DFT results

We ran DFT (r2SCAN) on Pd₈Se (space group I4/mmm) and found that its imaginary dielectric function ε2 (interband only) at 0.5 eV is 123, its imaginary dielectric function ε2 (interband only) at 0.75 eV is 104, its imaginary dielectric function ε2 (interband only) at 1 eV is 96, its imaginary dielectric function ε2 (interband only) at 1.25 eV is 52, its imaginary dielectric function ε2 (interband only) at 1.5 eV is 30 and its imaginary dielectric function ε2 (interband only) at 2 eV is 18.